DFT results

La₃Ga₄Ge₄ [Immm] by r2SCAN meta-GGA → La-5d N(EF) per eV per La atom 0.57, La-4f N(EF) per eV per La atom 0.13, Ga-4s N(EF) per eV per Ga atom 0.11, Ga-4p N(EF) per eV per Ga atom 0.21, Ge-4s N(EF) per eV per Ge atom 0.11, Ge-4p N(EF) per eV per Ge atom 0.19
Sc₃Zr₃CuTe₂ [P6̄2m] by r2SCAN meta-GGA → Sc-3d N(EF) per eV per Sc atom 0.95, Zr-4d N(EF) per eV per Zr atom 1.34, Cu-3d N(EF) per eV per Cu atom 0.39, Te-5s N(EF) per eV per Te atom 0.008, Te-5p N(EF) per eV per Te atom 0.083
Ta₄AuGaC₂ [P6̄m2] by r2SCAN meta-GGA → Ta-5d N(EF) per eV per Ta atom 0.55, Au-5d N(EF) per eV per Au atom 0.13, Ga-4s N(EF) per eV per Ga atom 0.007, Ga-4p N(EF) per eV per Ga atom 0.094, C-2p N(EF) per eV per C atom 0.046
Ti₄Zn₂In₃ [C2/m] by r2SCAN meta-GGA → Ti-3d N(EF) per eV per Ti atom 0.69, Zn-3d N(EF) per eV per Zn atom 0.011, In-5s N(EF) per eV per In atom 0.017, In-5p N(EF) per eV per In atom 0.17
LaNi₄Ga [Cmmm] by r2SCAN meta-GGA → La-5d N(EF) per eV per La atom 0.30, La-4f N(EF) per eV per La atom 0.035, Ni-3d N(EF) per eV per Ni atom 0.35, Ga-4s N(EF) per eV per Ga atom 0.019, Ga-4p N(EF) per eV per Ga atom 0.24
MoRh₅ [Cmmm] by r2SCAN meta-GGA → Mo-4d N(EF) per eV per Mo atom 0.55, Rh-4d N(EF) per eV per Rh atom 0.73
NbPd₁₂Cu₆ [R3̄] by r2SCAN meta-GGA → Nb-4d N(EF) per eV per Nb atom 0.62, Pd-4d N(EF) per eV per Pd atom 0.31, Cu-3d N(EF) per eV per Cu atom 0.13
Ba2Pd5In4 [Fmmm] by r2SCAN meta-GGA → Ba-5d N(EF) per eV per Ba atom 0.38, Pd-4d N(EF) per eV per Pd atom 0.28, In-5s N(EF) per eV per In atom 0.062, In-5p N(EF) per eV per In atom 0.47
ScMgAu [Pnma] by r2SCAN meta-GGA → Sc-3d N(EF) per eV per Sc atom 0.88, Au-5d N(EF) per eV per Au atom 0.046
Hf5Sn2 [Cmcm] by r2SCAN meta-GGA → Hf-5d N(EF) per eV per Hf atom 0.68, Sn-5s N(EF) per eV per Sn atom 0.007, Sn-5p N(EF) per eV per Sn atom 0.097
Zr₃RhAl₃ [Cmcm] by r2SCAN meta-GGA → Zr-4d N(EF) per eV per Zr atom 0.99, Rh-4d N(EF) per eV per Rh atom 0.47, Al-3p N(EF) per eV per Al atom 0.24
MnPdAu₂ [I4̄m2] by r2SCAN meta-GGA → Mn-3d N(EF) per eV per Mn atom 0.23, Pd-4d N(EF) per eV per Pd atom 0.14, Au-5d N(EF) per eV per Au atom 0.054